First-principles data

We ran r2SCAN with spin–orbit coupling on electrons in low-temperature monoclinic BaBiO3 (P21/c) (remark: The undoped crystal's own electrons and holes change the coefficient by 10 μV/K or more up to 10¹⁸ per cm³ at 300 K, up to 10¹⁹ at 600 K and up to 10²⁰ at 900 K, and the second set's often at heavier doping and lower temperature too. Those values hang on the gap, and on giving electrons and holes the same relaxation time. r2SCAN usually makes a gap too narrow. HSE06 gives these bands a gap of 0.60 eV) and found that its Seebeck coefficient at 900 K (doping 1e+18 per cm³) is -58 μV/K, its Seebeck coefficient at 900 K (doping 1e+19 per cm³) is -88 μV/K, its Seebeck coefficient at 900 K (doping 1e+20 per cm³) is -169 μV/K and its Seebeck coefficient at 900 K (doping 1e+21 per cm³) is -71 μV/K.

We ran DFT (r2SCAN) on SrMg2Ag2Sn2 (R-3m) and found that its plasma frequency is 3.89 eV, its rms Fermi velocity is 7.73 ×10⁵ m/s, its resistivity times mean free path is 25.9 ×10⁻¹⁶ Ω m², its lowest plasma frequency is 3.15 eV, its highest plasma frequency is 4.21 eV and its resistivity times mean free path along best axis is 22.4 ×10⁻¹⁶ Ω m².